First-principles data

| Crystal | Symmetry | Method | Remark | Result |
|---|---|---|---|---|
| Au<sub>5</sub>GaSc<sub>6</sub> | No. 65 | r2SCAN | - | C<sub>44</sub> 37.9 GPa; C<sub>55</sub> 58.0 GPa; C<sub>66</sub> 31.3 GPa |
| TiPd2Au2 | C2/m | r2SCAN | - | C<sub>46</sub> -0.2 GPa |
| C4H12N6O3 | P-1 | r²SCAN+rVV10 | - | C<sub>45</sub> 1.3 GPa; C<sub>46</sub> 0.7 GPa; C<sub>56</sub> 1.8 GPa |
| PdPtZnZr | No. 119 | r2SCAN | - | C<sub>11</sub> 194 GPa; C<sub>12</sub> 156 GPa; C<sub>13</sub> 156 GPa; C<sub>33</sub> 253 GPa; C<sub>44</sub> 70.2 GPa; C<sub>66</sub> 86.3 GPa |
| PtSTe<sub>2</sub>Y<sub>4</sub> | No. 10 | r²SCAN+rVV10 | - | C<sub>11</sub> 115 GPa; C<sub>12</sub> 41.0 GPa; C<sub>13</sub> 46.2 GPa; C<sub>22</sub> 124 GPa; C<sub>23</sub> 51.4 GPa; C<sub>33</sub> 111 GPa |
| B<sub>24</sub>CMg<sub>2</sub> | No. 118 | r2SCAN | - | C<sub>11</sub> 523 GPa; C<sub>12</sub> 77.5 GPa; C<sub>13</sub> 56.8 GPa; C<sub>33</sub> 512 GPa; C<sub>44</sub> 200 GPa; C<sub>66</sub> 186 GPa |
| AgLa<sub>4</sub>Ni<sub>3</sub> | No. 25 | r2SCAN | - | C<sub>44</sub> 18.3 GPa; C<sub>55</sub> 11.6 GPa; C<sub>66</sub> 16.3 GPa |
| AlCu<sub>2</sub>S<sub>2</sub>Se | No. 9 | r2SCAN | - | C<sub>46</sub> -10.5 GPa |
| B<sub>2</sub>Ba<sub>2</sub>CuO<sub>6</sub> | No. 12 | r2SCAN | - | C<sub>44</sub> 31.4 GPa; C<sub>55</sub> 22.8 GPa; C<sub>66</sub> 13.6 GPa; C<sub>15</sub> 13.2 GPa; C<sub>25</sub> 1.6 GPa; C<sub>35</sub> 9.4 GPa |
| O<sub>6</sub>PbV<sub>2</sub> | No. 12 | r²SCAN+rVV10 | - | C<sub>11</sub> 62.5 GPa; C<sub>12</sub> 51.7 GPa; C<sub>13</sub> 21.5 GPa; C<sub>22</sub> 200 GPa; C<sub>23</sub> 30.6 GPa; C<sub>33</sub> 82.4 GPa |
| Ti6MnTe2 | P-62m | r2SCAN | - | C<sub>11</sub> 193 GPa; C<sub>12</sub> 109 GPa; C<sub>13</sub> 74.9 GPa; C<sub>33</sub> 144 GPa; C<sub>44</sub> 72.2 GPa |
| Al<sub>9</sub>Ca<sub>3</sub>Zn<sub>2</sub> | No. 71 | r2SCAN | - | C<sub>44</sub> 48.0 GPa; C<sub>55</sub> 40.1 GPa; C<sub>66</sub> 45.1 GPa |
| Au<sub>6</sub>GeMg | No. 139 | r2SCAN | elastically unstable | C<sub>11</sub> 152 GPa; C<sub>12</sub> 74.4 GPa; C<sub>13</sub> 114 GPa; C<sub>33</sub> 182 GPa; C<sub>44</sub> -1.0 GPa; C<sub>66</sub> 2.5 GPa |
| Nb<sub>2</sub>PtS<sub>4</sub>Se<sub>2</sub> | No. 12 | r²SCAN+rVV10 | - | C<sub>11</sub> 44.5 GPa; C<sub>12</sub> 12.8 GPa; C<sub>13</sub> 22.6 GPa; C<sub>22</sub> 171 GPa; C<sub>23</sub> 35.8 GPa; C<sub>33</sub> 176 GPa |
| AlGaTe<sub>4</sub>Zn | No. 82 | r²SCAN+rVV10 | - | C<sub>16</sub> 0.4 GPa |
| Al<sub>2</sub>Ge<sub>2</sub>PSr<sub>2</sub> | No. 12 | r2SCAN | - | C<sub>44</sub> 21.1 GPa; C<sub>55</sub> 32.2 GPa; C<sub>66</sub> 43.6 GPa; C<sub>15</sub> -18.2 GPa; C<sub>25</sub> -4.6 GPa; C<sub>35</sub> 1.0 GPa |